r2SCAN, harmonic gives BW [Pnma, No. 62] an upper edge divided by lower edge of the lowest-frequency gap in the r2SCAN phonon spectrum (set to 1 without a gap) of 2.28, a phonon zero-point energy computed with the r2SCAN functional of 67.6 meV/atom and a vibrational entropy S<sub>vib</sub> at 298 K (r2SCAN) of 42.2 J/(mol K). In the lab, BW (tetragonal, I41/amd) shows a standard entropy of 33.1 J/(mol K) (298 K). r2SCAN+rVV10, harmonic gives AlAs [Pbam, No. 55] an upper edge divided by lower edge of the lowest-frequency gap in the r2SCAN phonon spectrum (set to 1 without a gap) of 1.28, a phonon zero-point energy computed with the r2SCAN functional of 44.3 meV/atom and a vibrational entropy S<sub>vib</sub> at 298 K (r2SCAN) of 54.4 J/(mol K). When AlAs (cubic, F-43m) is measured, the standard entropy is 60.2 J/(mol K) (298 K). r2SCAN, harmonic gives Pt [P6<sub>3</sub>/mmc, No. 194] an upper edge divided by lower edge of the lowest-frequency gap in the r2SCAN phonon spectrum (set to 1 without a gap) of 1, a phonon zero-point energy computed with the r2SCAN functional of 21.0 meV/atom and a vibrational entropy S<sub>vib</sub> at 298 K (r2SCAN) of 43.0 J/(mol K). When Pt (Ag type (fcc), Fm-3m) is measured, the standard entropy is 9.95 cal/(mol K) (298 K). r2SCAN, harmonic predicts that Ag<sub>3</sub>GeO<sub>4</sub> [P-1, No. 2] (element: Ag) has an upper edge divided by lower edge of the lowest-frequency gap in the r2SCAN phonon spectrum (set to 1 without a gap) of 1.04, a phonon zero-point energy computed with the r2SCAN functional of 54.4 meV/atom, a vibrational entropy S<sub>vib</sub> at 298 K (r2SCAN) of 232.0 J/(mol K), a centroid of the Ag-projected phonon DOS calculated with r2SCAN of 112 cm⁻¹, a r²SCAN average force constant of silver of 142 N/m and a one-dimensional root-mean-square displacement of silver at 0 K from r2SCAN of 0.0475 Å. r2SCAN, harmonic gives arsenopyrite-type IrN<sub>2</sub> an upper edge divided by lower edge of the lowest-frequency gap in the r2SCAN phonon spectrum (set to 1 without a gap) of 1.66, a phonon zero-point energy computed with the r2SCAN functional of 98.4 meV/atom and a vibrational entropy S<sub>vib</sub> at 298 K (r2SCAN) of 36.6 J/(mol K). r2SCAN, harmonic predicts that LaNiZn [P-62m, No. 189] has an upper edge divided by lower edge of the lowest-frequency gap in the r2SCAN phonon spectrum (set to 1 without a gap) of 1.22, a phonon zero-point energy computed with the r2SCAN functional of 19.5 meV/atom and a vibrational entropy S<sub>vib</sub> at 298 K (r2SCAN) of 132.3 J/(mol K). harmonic phonons (r2SCAN, with PBEsol+U's Born charges) gives GeMnNa<sub>2</sub>O<sub>4</sub> [Pc, No. 7] an upper edge divided by lower edge of the lowest-frequency gap in the r2SCAN phonon spectrum (set to 1 without a gap) of 1.03, a phonon zero-point energy computed with the r2SCAN functional of 61.1 meV/atom, a vibrational entropy S<sub>vib</sub> at 298 K (r2SCAN) of 176.8 J/(mol K) and a molar heat capacity at constant volume at 298 K (harmonic, r²SCAN) of 157.6 J/(mol K). r2SCAN, harmonic gives orthorhombic Mo<sub>3</sub>O<sub>12</sub>Sc<sub>2</sub> an upper edge divided by lower edge of the lowest-frequency gap in the r2SCAN phonon spectrum (set to 1 without a gap) of 1.05, a phonon zero-point energy computed with the r2SCAN functional of 71.5 meV/atom and a vibrational entropy S<sub>vib</sub> at 298 K (r2SCAN) of 377 J/(mol K). r2SCAN, harmonic gives BaO<sub>9</sub>Te<sub>4</sub> [C2/c, No. 15] an upper edge divided by lower edge of the lowest-frequency gap in the r2SCAN phonon spectrum (set to 1 without a gap) of 1.03, a phonon zero-point energy computed with the r2SCAN functional of 58.5 meV/atom and a vibrational entropy S<sub>vib</sub> at 298 K (r2SCAN) of 358 J/(mol K). r2SCAN, harmonic gives Cs4(CN)I3 [Cm] an upper edge divided by lower edge of the lowest-frequency gap in the r2SCAN phonon spectrum (set to 1 without a gap) of 15.22, a phonon zero-point energy computed with the r2SCAN functional of 25.2 meV/atom and a vibrational entropy S<sub>vib</sub> at 298 K (r2SCAN) of 511.2 J/(mol K). r2SCAN, harmonic gives AgPt<sub>8</sub> [P-31m, No. 162] an upper edge divided by lower edge of the lowest-frequency gap in the r2SCAN phonon spectrum (set to 1 without a gap) of 1, a phonon zero-point energy computed with the r2SCAN functional of 21.9 meV/atom and a vibrational entropy S<sub>vib</sub> at 298 K (r2SCAN) of 373.5 J/(mol K). r2SCAN+rVV10, harmonic predicts that CoGaLa<sub>2</sub>O<sub>6</sub> [Pmma, No. 51] has an upper edge divided by lower edge of the lowest-frequency gap in the r2SCAN phonon spectrum (set to 1 without a gap) of 1, a phonon zero-point energy computed with the r2SCAN functional of 61.9 meV/atom and a vibrational entropy S<sub>vib</sub> at 298 K (r2SCAN) of 205 J/(mol K).